According to r2SCAN+rVV10, monoclinic InCsB2N2 in C2 has a conventional cell volume (48 atoms) of 1083 Å³.
At the r²SCAN level, tetragonal Ir5Sc4Y in P4/mmm shows a unit cell volume of 171.8 Å³, a number of atoms in the cell of 10 and a volume per atom of 17.18 Å³.
At the r2SCAN0+SOC level, Ba4SbBiO in I4mm shows a conventional cell volume (Z = 2) of 518.4 Å³.
At the r2SCAN+rVV10 level, cubic InCs2IO6 in Fm-3m shows a conventional cell volume (40 atoms) of 585.2 Å³.
At the PBEsol level, Al3Ga3WO12 in R3 shows a volume of the unit cell (hexagonal axes) of 542.5 Å³ and a number of formula units Z of 3.
At the r2SCAN+rVV10 level, Bi2InTe3 in R-3m shows a volume of the conventional unit cell (hexagonal axes, 108 atoms) of 3819 Å³.
According to r2SCAN+rVV10, triclinic ReTe2 in P-1 has a cell volume (12 atoms) of 311.8 Å³.
According to r2SCAN+rVV10, triclinic C17H15IO2S in P-1 has a unit-cell volume of 734.4 Å³ and a number of formula units Z of 2.
According to r²SCAN, orthorhombic Ag4HfY in Cmmm has a conventional cell volume of 236.5 Å³ and a number of formula units Z of 2.
According to r2SCAN+rVV10, LiOsWO6 in Pbcn has a unit cell volume of 383.0 Å³ and a number of formula units Z of 4.
At the r2SCAN+D3(BJ) level, rhombohedral PtNi2Se6 in R-3 shows a conventional cell volume (hexagonal axes, Z = 3) of 508.3 Å³ and a volume per atom of 18.83 Å³.
According to r²SCAN, NaAg3Se2 in C2/m has a unit cell volume of 542.4 Å³, a number of formula units Z of 4 and a volume per atom of 22.60 Å³.
According to r2SCANh, Sr11Sb4Te5 in Cc has a volume of the conventional unit cell of 2957 Å³ and a number of atoms in the cell of 80.
At the r²SCAN level, rhombohedral Hf2GeSb in R3m shows a conventional cell volume (hexagonal axes, 12 atoms) of 264.8 Å³.
According to r2SCAN+rVV10, monoclinic Al2CuSbO6 in C2/m has a cell volume of 252.4 Å³ and a number of formula units Z of 2.
At the PBE level, tetragonal IrU3Sb4 in I-42d shows a volume of the conventional unit cell (32 atoms) of 819.8 Å³.